When K2AcUS4 (P2/m) is calculated with r²SCAN+rVV10, the electron density of states mass is 0.38 m_e, the effective density of conduction states at 300 K is 5.8e+18 per cm³, the distance to the next conduction band of its spin is 0.09 eV, the distance to the conduction bottom of the other spin is 0.27 eV, the hole mass is 1.8 m_e and the hole density of states mass is 3.3 m_e.

We ran r²SCAN+U on Na3LiMo2O6 (P-1) and found that its electron density of states mass is 4.1 m_e, its effective density of conduction states at 300 K is 2.1e+20 per cm³, its distance to the next conduction band of its spin is 1.14 eV, its hole mass is 5.0 m_e, its hole density of states mass is 5.7 m_e and its effective density of valence states at 300 K is 3.4e+20 per cm³.

We ran r²SCAN+U on orthorhombic bismuth manganite and found that its electron density of states mass is 3.5 m_e, its effective density of conduction states at 300 K is 1.6e+20 per cm³, its distance to the next conduction band of its spin is 0.43 eV, its distance to the conduction bottom of the other spin is 1.96 eV, its hole mass is 1.7 m_e and its hole density of states mass is 3.3 m_e.

When C19H10BrCl3O (P-1) is calculated with r²SCAN+rVV10, the electron density of states mass is 4.6 m_e, the effective density of conduction states at 300 K is 2.5e+20 per cm³, the distance to the next conduction band is 0.09 eV, the hole mass is 3.9 m_e, the hole density of states mass is 3.7 m_e and the effective density of valence states at 300 K is 1.8e+20 per cm³.

When monoclinic K$_2$SrThSe$_4$ (P2/m) is calculated with r²SCAN+rVV10, the electron density of states mass is 1.0 m_e, the effective density of conduction states at 300 K is 2.5e+19 per cm³, the distance to the next conduction band is 0.79 eV, the hole mass is 1.1 m_e, the hole density of states mass is 1.7 m_e and the effective density of valence states at 300 K is 5.3e+19 per cm³.

When Sr2AuN (R3m) is calculated with r2SCAN meta-GGA, the electron density of states mass is 0.72 m_e, the effective density of conduction states at 300 K is 1.5e+19 per cm³, the distance to the next conduction band is 1.87 eV, the hole mass is 8.4 m_e, the hole density of states mass is 19 m_e and the effective density of valence states at 300 K is 2e+21 per cm³.

We ran r²SCAN+rVV10 on AgCl3 (R-3m) and found that its electron density of states mass is 0.65 m_e, its effective density of conduction states at 300 K is 1.3e+19 per cm³, its distance to the next conduction band is 3.80 eV, its hole mass is 1.4 m_e, its hole density of states mass is 3.1 m_e and its effective density of valence states at 300 K is 1.4e+20 per cm³.

We ran r2SCAN meta-GGA on trigonal MgSbAsO$_6$ (P$\bar{3}$1c) and found that its electron density of states mass is 0.36 m_e, its effective density of conduction states at 300 K is 5.4e+18 per cm³, its distance to the next conduction band is 1.30 eV, its hole mass is 5.2 m_e, its hole density of states mass is 14 m_e and its effective density of valence states at 300 K is 1.3e+21 per cm³.

When monoclinic Na$_3$HO (P2$_1$/m) is calculated with r2SCAN meta-GGA, the electron density of states mass is 1.0 m_e, the effective density of conduction states at 300 K is 2.6e+19 per cm³, the distance to the next conduction band is 1.21 eV, the hole mass is 2.3 m_e, the hole density of states mass is 11 m_e and the effective density of valence states at 300 K is 8.8e+20 per cm³.

When orthorhombic LaTaPt$_2$Sn$_2$ (Pmn2$_1$) is calculated with r2SCAN meta-GGA, the electron density of states mass is 1.7 m_e, the effective density of conduction states at 300 K is 5.5e+19 per cm³, the distance to the next conduction band is 0.00 eV, the hole mass is 0.90 m_e, the hole density of states mass is 1.8 m_e and the effective density of valence states at 300 K is 6e+19 per cm³.

When tetragonal Eu$_2$GeMoO$_8$ (I$\bar{4}$) is calculated with r2SCAN meta-GGA, the electron density of states mass is 5.5 m_e, the effective density of conduction states at 300 K is 3.2e+20 per cm³, the distance to the next conduction band of its spin is 0.04 eV, the distance to the conduction bottom of the other spin is 2.31 eV, the hole mass is 5.1 m_e and the hole density of states mass is 7.5 m_e.

When orthorhombic RbUOsO$_6$ (Imma) is calculated with r2SCAN meta-GGA, the electron density of states mass is 4.6 m_e, the effective density of conduction states at 300 K is 2.5e+20 per cm³, the distance to the next conduction band of its spin is 0.13 eV, the hole mass is 1.0 m_e, the hole density of states mass is 4.6 m_e and the effective density of valence states at 300 K is 2.5e+20 per cm³.

We ran r2SCAN meta-GGA on KNa2PuO5 (Immm) and found that its electron density of states mass is 9.8 m_e, its effective density of conduction states at 300 K is 7.7e+20 per cm³, its distance to the next conduction band of its spin is 0.01 eV, its hole mass is 5.2 m_e, its hole density of states mass is 7.5 m_e and its effective density of valence states at 300 K is 5.1e+20 per cm³.

When tetragonal Ba$_2$HCl$_2$F (P4/nmm) is calculated with r2SCAN meta-GGA, the electron density of states mass is 0.73 m_e, the effective density of conduction states at 300 K is 1.6e+19 per cm³, the distance to the next conduction band is 0.46 eV, the hole mass is 7.4 m_e, the hole density of states mass is 12 m_e and the effective density of valence states at 300 K is 1.1e+21 per cm³.

When tetragonal K$_2$Mg$_2$SbP (P4mm) is calculated with r²SCAN+rVV10, the electron density of states mass is 0.26 m_e, the effective density of conduction states at 300 K is 3.4e+18 per cm³, the distance to the next conduction band is 0.29 eV, the hole mass is 0.65 m_e, the hole density of states mass is 3.5 m_e and the effective density of valence states at 300 K is 1.6e+20 per cm³.

We ran r²SCAN+rVV10 on C13H23BrO (P21) and found that its electron density of states mass is 7.4 m_e, its effective density of conduction states at 300 K is 5.1e+20 per cm³, its distance to the next conduction band is 0.00 eV, its hole mass is 30 m_e, its hole density of states mass is 16 m_e and its effective density of valence states at 300 K is 1.6e+21 per cm³.

We ran r²SCAN+rVV10 on rhombohedral SnGeTe$_2$ (R3m) and found that its electron density of states mass is 0.92 m_e, its effective density of conduction states at 300 K is 2.2e+19 per cm³, its distance to the next conduction band is 1.30 eV, its hole mass is 0.38 m_e, its hole density of states mass is 1.2 m_e and its effective density of valence states at 300 K is 3.5e+19 per cm³.

When orthorhombic SrBiO$_2$I (Cmcm) is calculated with r2SCAN meta-GGA, the electron density of states mass is 0.90 m_e, the effective density of conduction states at 300 K is 2.1e+19 per cm³, the distance to the next conduction band is 0.49 eV, the hole mass is 2.2 m_e, the hole density of states mass is 3.7 m_e and the effective density of valence states at 300 K is 1.8e+20 per cm³.

We ran r2SCAN meta-GGA on monoclinic RbNaSO$_4$ (P2$_1$/m) and found that its electron density of states mass is 0.50 m_e, its effective density of conduction states at 300 K is 8.9e+18 per cm³, its distance to the next conduction band is 2.21 eV, its hole mass is 4.9 m_e, its hole density of states mass is 6.2 m_e and its effective density of valence states at 300 K is 3.9e+20 per cm³.

When orthorhombic CsCeMnSe$_3$ (Cmcm) is calculated with r²SCAN+rVV10, the electron density of states mass is 7.8 m_e, the effective density of conduction states at 300 K is 5.5e+20 per cm³, the distance to the next conduction band of its spin is 0.01 eV, the hole density of states mass is 27 m_e, the effective density of valence states at 300 K is 3.5e+21 per cm³ and the distance to the next valence band of its spin is 0.00 eV.

We ran r²SCAN+rVV10 on CeBr2Cl6 (C2/c) and found that its electron density of states mass is 35 m_e, its effective density of conduction states at 300 K is 5.2e+21 per cm³, its distance to the next conduction band is 0.00 eV, its hole mass is 4.3 m_e, its hole density of states mass is 5.6 m_e and its effective density of valence states at 300 K is 3.3e+20 per cm³.

We ran r2SCAN meta-GGA on tetragonal Ra$_2$PoO$_4$ (I4/mmm) and found that its electron density of states mass is 0.33 m_e, its effective density of conduction states at 300 K is 4.8e+18 per cm³, its distance to the next conduction band is 0.42 eV, its hole mass is 0.14 m_e, its hole density of states mass is 0.59 m_e and its effective density of valence states at 300 K is 1.1e+19 per cm³.

When monoclinic Sr$_2$P$_2$O$_7$ (strontium diphosphate) (C2/m) is calculated with r2SCAN meta-GGA, the electron density of states mass is 0.51 m_e, the effective density of conduction states at 300 K is 9.2e+18 per cm³, the distance to the next conduction band is 1.56 eV, the hole mass is 3.4 m_e, the hole density of states mass is 3.8 m_e and the effective density of valence states at 300 K is 1.9e+20 per cm³.

When rhombohedral K$_2$Zr(BO$_3$)$_2$ (R$\bar{3}$m) is calculated with r2SCAN meta-GGA, the electron density of states mass is 1.2 m_e, the effective density of conduction states at 300 K is 3.2e+19 per cm³, the distance to the next conduction band is 0.70 eV, the hole mass is 1.8 m_e, the hole density of states mass is 2.8 m_e and the effective density of valence states at 300 K is 1.2e+20 per cm³.